First-principles data

| crystal | symmetry | method | maximum on-site magnetic moment [μ_B] | magnetic polarization J [T] | magnetic energy difference ΔE = E$_{other}$ − E$_{FM}$ (lowest-energy other order) [meV per magnetic atom] |
|---|---|---|---|---|---|
| NaBiTc2O6 | R3 | HSE06 hybrid DFT | 1.64 | 0.00 | -178 |